| Crystal | Space group | Functional | Remark | Total spin moment per formula unit [μB] |
|---|---|---|---|---|
| HfBr<sub>2</sub>Cl<sub>2</sub> | P2/c | r2SCAN+rVV10 | - | 0.00 |
| CuAlP4 | P42/n | r2SCAN+rVV10 | - | 0.00 |
| rock-salt LaAs | Fm-3m | r2SCAN meta-GGA | - | 0.00 |
| NaFePO<sub>4</sub> | Cmcm | DFT (PBE) | - | 0.00 |
| LaSm3O4Te2 | P4mm | HSE06 hybrid DFT | 4f moments left out | 0.00 |
| MnRh | Pm-3m | DFT (PBEsol) | other calculations of this phase find no net moment | 4.04 |
| Hf<sub>2</sub>VAl | P4/mmm | DFT-LDA | - | 0.42 |
| TlBa<sub>2</sub>BiTe<sub>4</sub> | Cmmm | r2SCAN meta-GGA | - | 0.00 |